Simulation summary

Calculations on niobium carbide (NbC) (Amm2) with PBEsol+DMFT yield an electronic specific heat coefficient of 4.320 mJ/(mol K²). In the lab, NbC (Fm-3m) shows a Sommerfeld coefficient of 2.6 mJ/(mol K²) (low-temperature specific heat).
Calculations on CoRhCaP2 (I-4m2) with PBEsol+DMFT yield an electronic specific heat coefficient of 11.570 mJ/(mol K²).
Calculations on the (100) VTiAs surface (P4/nmm) (5.3 Å thick) with PBEsol+DMFT yield an electronic specific heat coefficient of 10.620 mJ/(mol K²).
Calculations on V3Se2 (I4/mmm) with PBEsol+DMFT yield an electronic specific heat coefficient of 9.095 mJ/(mol K²).